Calculations on quaternary Heusler VMnCoAl with rSCAN yield a unit-cell volume of 183.5 Å³ and a number of formula units Z of 4.
Calculations on ordered Li2Se0.75S0.25 in Pm-3m, no. 221 with MACE-MPA-0 (machine-learned potential) yield a unit cell volume (12 atoms) of 212.9 Å³.
Calculations on Ti2WNi in Cmmm, no. 65 with DFT (PBEsol) yield a unit cell volume (8 atoms) of 115.1 Å³.
Calculations on Zn2TiGeO6 in R3 with DFT (r2SCAN) yield a cell volume (hexagonal axes, 30 atoms) of 295.4 Å³.
Calculations on LuSc2Sn3O6 in C2/m, no. 12 with DFT (r2SCAN) yield a volume of the conventional unit cell (Z = 2) of 369.5 Å³.
With SevenNet-0 (machine-learned potential), we obtain for LiFeS2 in P-3m1, no. 164 a cell volume V (Z = 1) of 57.61 Å³.
With DFT (r2SCAN), we obtain for BaMnAs2 in P21/m a volume of the unit cell of 616.1 Å³, a number of atoms in the cell of 24 and a volume per atom of 25.67 Å³.
Calculations on Zn2Y in Fd-3m with MACE-MPA-0 (machine-learned potential) yield a cell volume V of 456.3 Å³ and a number of formula units Z of 8.
Calculations on Zn2NBr in I-42d, no. 122 with r2SCAN+rVV10 yield a volume of the conventional unit cell (16 atoms) of 278.2 Å³.
With MACE-MPA-0 (machine-learned potential), we obtain for LiScS2 in P3m1, no. 156 a unit cell volume of 147.5 Å³ and a number of formula units Z of 2.
With DFT (r2SCAN), we obtain for CaAgF5 in P-1, no. 2 a unit cell volume (14 atoms) of 226.9 Å³.
With r2SCAN+D4, we obtain for YNbN2I2 in C2/m, no. 12 a unit cell volume (Z = 4) of 612.0 Å³ and a volume per atom of 25.50 Å³.
With PET-OMat-S (machine-learned potential), we obtain for YSc2Al3N6 in C2, no. 5 a cell volume (Z = 2) of 255.7 Å³.
With DFT (PBEsol), we obtain for ZrGeSi2O8 in P1, no. 1 a unit cell volume of 411.8 Å³ and a number of formula units Z of 2.
Calculations on ScRhFeCd in I-4m2, no. 119 with PET-OMat-S (machine-learned potential) yield a unit cell volume of 133.2 Å³ and a number of atoms in the cell of 8.
With DFT (r2SCAN), we obtain for LiMgGa in P6_3/mmc, no. 194 a cell volume V of 105.0 Å³, a number of formula units Z of 2 and a volume per atom of 17.50 Å³.
With optPBE-vdW, we obtain for VNb in P4/nmm, no. 129 a volume of the conventional unit cell (Z = 2) of 63.47 Å³ and a volume per atom of 15.87 Å³.
Calculations on ZrAuCuZn in F-43m with rMS-RPBEl yield a volume of the unit cell of 261.0 Å³ and a number of atoms in the cell of 16.
Calculations on Na2BeTiO4 in I-4, no. 82 with DFT (r2SCAN) yield a conventional cell volume (16 atoms) of 188.3 Å³.
Calculations on LaNi3Cu2 in P6/mmm, no. 191 with DFT (PBEsol) yield a unit-cell volume of 84.92 Å³, a number of formula units Z of 1 and a volume per atom of 14.15 Å³.
Calculations on Ba2La2O5 in Pnma, no. 62 with r2SCAN+rVV10 yield a unit-cell volume of 734.4 Å³, a number of atoms in the cell of 36 and a volume per atom of 20.40 Å³.
With PET-OMAD-S (machine-learned potential), we obtain for Mg4TeS2Se in Pmm2, no. 25 a unit cell volume of 206.3 Å³ and a number of atoms in the cell of 8.
With GFN1-xTB (tight binding), we obtain for platinum disulfide in P-3m1, no. 164 a unit-cell volume of 48.50 Å³ and a number of formula units Z of 1.
With DFT (PBE), we obtain for Nd6Ni2In in Immm, no. 71 a cell volume of 1013 Å³, a number of atoms in the cell of 36 and a volume per atom of 28.13 Å³.
With r2SCAN+rVV10, we obtain for KSiB5 in P4mm, no. 99 a unit-cell volume of 86.80 Å³ and a number of formula units Z of 1.
With DFT (r2SCAN), we obtain for Rh2CrIn in Fm-3m, no. 225 a volume of the conventional unit cell (16 atoms) of 243.2 Å³ and a volume per atom of 15.20 Å³.
Calculations on SrAu2SnS4 in I222, no. 23 with SevenNet-l3i5 (machine-learned potential) yield a conventional cell volume (16 atoms) of 436.9 Å³.
With vdW-DF-cx, we obtain for Hg2ZnS2Se in Imm2 a unit cell volume (Z = 2) of 303.1 Å³.
With DFT (r2SCAN), we obtain for Ru2Sn3Pb in Fmm2, no. 42 a volume of the unit cell of 482.9 Å³ and a number of atoms in the cell of 24.
With DFT (PBEsol), we obtain for Ga3AsSb2 in Imm2, no. 44 a conventional cell volume (Z = 2) of 318.1 Å³ and a volume per atom of 26.51 Å³.
Calculations on NaLiFe2F6 in Amm2, no. 38 with PET-OMat-S (machine-learned potential) (remark: doubtful: it relaxed to a cell whose proportions differ from the given one's by over 8%) yield a unit cell volume of 235.8 Å³ and a number of formula units Z of 2.
With r2SCAN+rVV10, we obtain for K2PbTi2O6 in I4/mmm a unit-cell volume (Z = 2) of 319.7 Å³.